Task: estimate the r²SCAN with HSE06 band edges result for Cr on Sc's site in wolframite-type ScNbO4 in P2/c (in the growth that favours it most).
Answer: defect formation energy at mid-gap 0.02 eV